Calculated properties

- 1T-titanium diselenide: r2SCAN+rVV10 ΔV/V0 on Mg insertion 17.4 %, mean magnesium intercalation potential 0.65 V, average binding energy of interstitial Mg 1.31 eV, energy above competing phases after full Mg insertion 92 meV atom⁻¹